Computed values

PrSbTe [P4/nmm]; r²SCAN, with independent particles; imaginary part of the film's refractive index at 365 nm 2.05; film n at 365 nm 3.01
Sr₃GaN₃ [P6₃/m, hexagonal]; r²SCAN; mass per unit volume 4.63 g cm⁻³; energy above the lowest-energy combination of other phases -30 meV atom⁻¹; cohesive energy 4.02 eV per atom; vs measured: density = 4.616 g/cm³ (hexagonal, 235 K, calculated from X-ray cell)